Computed values

[rev-vdW-DF2] MgHgSe2 (I-42d): unit cell volume (16 atoms) = 450.4 Å³
[r2SCAN meta-GGA] HfMoSi (P3m1): unit cell volume (Z = 1) = 53.21 Å³
[r²SCAN+rVV10] RbAs4O6At (P6/mmm): unit cell volume (Z = 1) = 226.2 Å³
[r²SCAN+U] MgMnV(PO4)2F2 (P1): unit cell volume (Z = 1) = 182.2 Å³, volume per atom = 12.15 Å³
[r2SCAN meta-GGA] Pd (Fm-3m): unit cell volume = 59.95 Å³, number of atoms in the cell = 4, volume per atom = 14.99 Å³
[DFT-LDA] LaLuO3 (P-6m2): unit cell volume (5 atoms) = 95.88 Å³
[PBEsol+D3(BJ)] rock salt CaTe: unit cell volume = 237.9 Å³, number of atoms in the cell = 8, volume per atom = 29.74 Å³
[HSE06 hybrid DFT] FeSn(BO3)2 (R-3): unit cell volume (hexagonal axes) = 295.5 Å³, number of atoms in the cell = 30
[r2SCAN meta-GGA] Sr2RhTl7 (P4mm): unit cell volume = 299.5 Å³, number of formula units Z = 1
[HSE06 hybrid DFT] Mg2Y3Hf (P4/mmm): unit cell volume (Z = 1) = 166.3 Å³
[B3LYP] SrGe3Se4 (R3m): unit cell volume (hexagonal axes) = 701.5 Å³, number of atoms in the cell = 24
[DFT (PBEsol)] Ta5Cd2C3 (R-3m): unit cell volume (hexagonal axes) = 432.5 Å³, number of atoms in the cell = 30